DFT results

Compound	Symmetry	System	Functional	Remark	Result
ZrPtIn5	P4/mmm	-	r2SCAN+SOC	-	enthalpy of formation -0.4 eV atom⁻¹
Bi6CoO8(SO4)2	C2	-	DFT-HSE06	-	calculated direct band gap 3.61 eV; calculated band gap including spin-orbit coupling 3.20 eV
AuIrS2	R-3m	-	DFT-PBEsol	-	orientationally averaged effective hole mass (harmonic average) 0.587 mₑ; modulus of rigidity (Hill average) 38.76 GPa; aggregate Young's modulus Y (VRH) 106.1 GPa; elastic stiffness c11 176.1 GPa; elastic stiffness c12 78.27 GPa
(110)-oriented MgHf3N4 surface	Pm-3m	terminated by half a layer of Hf2N2 over MgHfN2	DFT-r2SCAN	-	WF 2.1 eV
Ba2MgAg3Bi4	P-4m2	-	r2SCAN+rVV10	-	d_NN(Ag–Bi) 2.80 Å; d_NN(Mg–Bi) 2.96 Å; d_NN(Ba–Ag) 3.73 Å
La3Mg2Pd6	Im-3m	-	DFT-r2SCAN	-	atomic volume 21 Å³ per atom
SrPdO2	Cmme	-	DFT-r2SCAN	-	Sr 4d projected DOS at the Fermi level (states/eV per Sr atom) 0.022; Pd 4d projected DOS at the Fermi level (states/eV per Pd atom) 0.76; O 2p projected DOS at the Fermi level (states/eV per O atom) 0.33
NpHCl2	P6_3/mmc	-	r2SCAN+rVV10	-	size of the spin moment per neptunium atom with spin-orbit interaction included 3.16 μB
Ca2Bi2Se5	P-3m1	at 600 K	r2SCAN+rVV10	-	cubic anharmonic force as a percentage of the harmonic force at classical thermal displacements 28; percentage share of four-phonon interactions in the scattering of heat-conducting phonons 12; off-diagonal contribution to lattice thermal conductivity in percent 16
Zr6VIr5	Cmmm	-	DFT-r2SCAN	-	mean Zr Bader volume 13.2 Å^3; mean V Bader volume 15.0 Å^3; mean Ir Bader volume 23.8 Å^3
ZnFeSi2O6	C2/c	calculated at 600 K	r2SCAN+U	-	phononic part of the thermal conductivity for heat flow along the crystallographic a axis 2.4 W/m-K; phonon thermal conductivity along b 2.2 W/m-K; LTC along the c-axis 4.2 W/m-K
MgSn4Se5	R-3m	+0.5% biaxial strain in the (0001) plane	DFT-PBEsol	without LO-TO splitting	top zone-centre optical mode 224 1/cm